NaTl<sub>3</sub> in Pm-3m; r2SCAN; net moment: 0.00 μB/atom
Co<sub>2</sub>FeNi in P4/mmm, at the lattice parameters of FePt<sub>2</sub>Ni; r2SCAN; net moment: 1.94 μB/atom
fairfieldite (Ca<sub>2</sub>Mn(PO<sub>4</sub>)<sub>2</sub>·2H<sub>2</sub>O); r²SCAN+U+rVV10; net moment: 0.00 μB/atom
HMgNa<sub>3</sub>O<sub>8</sub>P<sub>2</sub> in P-1; HSE06; net moment: 0.00 μB/atom